First-principles data

compound & symmetry & method & result \\
\hline
Ta$_2$Nb$_3$Mo$_2$ & No. 166 & Eliashberg theory (on r²SCAN's linear response, with PBEsol's spin-orbit correction) & Sommerfeld coefficient γ (r2SCAN, SOC-corrected where applicable) 27.19 mJ/(mol K²); superconducting transition temperature from anisotropic Eliashberg theory in r2SCAN, including any correction for spin-orbit coupling 4.2 K; electron-phonon coupling strength 0.66; isotropic Eliashberg T$_c$ 3.9 K; spread of the SC gap Δ(k) over the FS (r2SCAN, incl. any SOC correction) 39 %; r2SCAN London penetration depth λ$_L$ in the clean limit, including any SOC correction 42 nm \\
HfZrB$_4$ & No. 47 & Eliashberg theory (on r²SCAN's linear response, with PBEsol's spin-orbit correction) & Sommerfeld coefficient γ (r2SCAN, SOC-corrected where applicable) 1.41 mJ/(mol K²); superconducting transition temperature from anisotropic Eliashberg theory in r2SCAN, including any correction for spin-orbit coupling 0.0 K; electron-phonon coupling strength 0.13; isotropic Eliashberg T$_c$ 0.0 K; product λ⟨ω²⟩ of EPC constant and mean square phonon frequency in r2SCAN, with any SOC correction 415 meV²; ω$_{log}$ (r2SCAN, with any SOC correction) 41.8 meV \\
Pd$_3$Zn$_4$ & No. 71 & r²SCAN with the coupling to phonons & Sommerfeld coefficient γ (r2SCAN, SOC-corrected where applicable) 5.10 mJ/(mol K²) \\